First-principles data

We ran r2SCAN+DMFT at 600 K with a fixed double counting, paramagnetic on Ti4CoNi in F-43m (double counting: fixed, bands: r2scan, kelvin: 600) and found that its DMFT gap in the paramagnetic phase is 0.0 eV, its DMFT mass enhancement 1/Z is 1.20, its DMFT-calculated electronic heat capacity coefficient per f.u. is 23.7 mJ/(mol K²), its maximum persistent local magnetic moment along one axis in the paramagnetic state (DMFT) is 0.20 μ_B and its maximum instantaneous local moment along a single axis (DMFT) is 1.61 μ_B. When La12Co6Te in Im-3 is calculated with r2SCAN+DMFT at 600 K with a fixed double counting, paramagnetic, the DMFT gap in the paramagnetic phase is 0.0 eV, the DMFT mass enhancement 1/Z is 1.13, the DMFT-calculated electronic heat capacity coefficient per f.u. is 68.6 mJ/(mol K²), the maximum instantaneous local moment along a single axis (DMFT) is 1.40 μ_B and the maximum persistent local magnetic moment along one axis in the paramagnetic state (DMFT) is 0.15 μ_B. When Ti3NbCo8Al4 in Pm-3m (double counting: fixed, bands: r2scan, kelvin: 600) is calculated with r2SCAN+DMFT at 600 K with a fixed double counting, paramagnetic, the DMFT gap in the paramagnetic phase is 0.0 eV, the maximum persistent local magnetic moment along one axis in the paramagnetic state (DMFT) is 0.36 μ_B and the maximum instantaneous local moment along a single axis (DMFT) is 1.69 μ_B. When CrTa7Nb8S8 in P4mm (double counting: fixed, bands: pbesol, kelvin: 600) is calculated with PBEsol+DMFT at 600 K with a fixed double counting, paramagnetic, the DMFT gap in the paramagnetic phase is 0.0 eV, the DMFT mass enhancement 1/Z is 1.09, the DMFT-calculated electronic heat capacity coefficient per f.u. is 46.2 mJ/(mol K²), the DMFT local moment m_loc on long timescales is 0.29 μ_B and the equal-time local moment from DMFT is 1.95 μ_B. We ran r2SCAN+DMFT at 600 K, paramagnetic on Sr8Co3MnGa4As4O12 in P-42m (double counting: following, bands: r2scan, kelvin: 600) and found that its DMFT gap in the paramagnetic phase is 0.0 eV, its maximum persistent local magnetic moment along one axis in the paramagnetic state (DMFT) is 0.55 μ_B and its maximum instantaneous local moment along a single axis (DMFT) is 2.22 μ_B. We ran r2SCAN+DMFT at 600 K, paramagnetic on VMo2N4 in Pnnm (double counting: following, bands: r2scan, kelvin: 600) and found that its DMFT gap in the paramagnetic phase is 0.0 eV and its maximum instantaneous local moment along a single axis (DMFT) is 1.66 μ_B. When YFeC in P4_2/mmc (double counting: fixed, bands: r2scan, kelvin: 600) is calculated with r2SCAN+DMFT at 600 K with a fixed double counting, paramagnetic, the DMFT gap in the paramagnetic phase is 0.0 eV, the maximum persistent local magnetic moment along one axis in the paramagnetic state (DMFT) is 0.89 μ_B and the maximum instantaneous local moment along a single axis (DMFT) is 1.87 μ_B. When BaCo2AsP in I4mm (double counting: fixed, bands: pbesol, kelvin: 600) is calculated with PBEsol+DMFT at 600 K with a fixed double counting, paramagnetic, the DMFT gap in the paramagnetic phase is 0.0 eV, the DMFT mass enhancement 1/Z is 1.43, the DMFT-calculated electronic heat capacity coefficient per f.u. is 20.9 mJ/(mol K²), the maximum persistent local magnetic moment along one axis in the paramagnetic state (DMFT) is 0.28 μ_B and the maximum instantaneous local moment along a single axis (DMFT) is 1.42 μ_B.